DFT results

formula  symmetry  functional  result
Ba₂MgPd₃Sn₄  P4̄m2  r2SCAN  volume-normalised absorption cross-section of a small spherical particle in water over 400–700 nm 30 μm²/μm³; volume-normalised absorption cross-section of a small spherical particle in water over 700–1350 nm 6.5 μm²/μm³
C₇H₇LiO₄  P2₁/c  r²SCAN+rVV10  convex hull distance ΔE_hull 133 meV/atom; crystal binding energy relative to isolated atoms 5.03 eV/atom; density 1.50 g/cc
CrPt₄CuGa₂  P4/mmm  r2SCAN  Cr-projected spin moment magnitude from a calculation with spin-orbit coupling 3.34 μ_B
BaLa₅Bi₆  C2/m  r²SCAN+rVV10  average Bader volume of Ba 28.6 Å³; average Bader volume of La 25.7 Å³; average Bader volume of Bi 49.0 Å³